Simulation summary

r2SCAN+U run on KNiC2O6 (space group #148) finished: DOS at the Fermi level = 0.19 per eV per atom
r2SCAN meta-GGA run on Pd2Ni2Hf3P4 (space group #6) finished: DOS at the Fermi level = 0.14 per eV per atom
r2SCAN meta-GGA run on Ga3RhLa3Ge2 (space group #189) finished: DOS at the Fermi level = 0.41 per eV per atom
r2SCAN meta-GGA run on CuPd4Sc (space group #12) finished: DOS at the Fermi level = 0.36 per eV per atom
r2SCAN meta-GGA run on Ni4Cu (space group Immm) finished: DOS at the Fermi level = 0.99 per eV per atom
r2SCAN meta-GGA run on AuRh2Sc2 (space group #127) finished: DOS at the Fermi level = 0.51 per eV per atom
r2SCAN meta-GGA run on ordered Hf0.5Zr0.5Nb (space group #35) finished: DOS at the Fermi level = 1.37 per eV per atom
r2SCAN meta-GGA run on ScNi5Ge2 (space group Immm) finished: DOS at the Fermi level = 0.60 per eV per atom